First-principles data

According to HSE06 + spin-orbit coupling, p-type conduction in ordered Cd0.75Zn0.25O (space group P-43m, No. 215) has a Seebeck coefficient (1e+18 cm⁻³ doping, 600 K) of 773 μV/K, a Seebeck coefficient (1e+19 cm⁻³ doping, 600 K) of 575 μV/K, a Seebeck coefficient (1e+20 cm⁻³ doping, 600 K) of 378 μV/K and a Seebeck coefficient (1e+21 cm⁻³ doping, 600 K) of 188 μV/K. At the r2SCAN+rVV10 level, a sheet of CoSe2 (space group P-3m1) (3 layers) shows a density of states within about 0.2 eV of the Fermi energy of 0.603 states/eV per atom.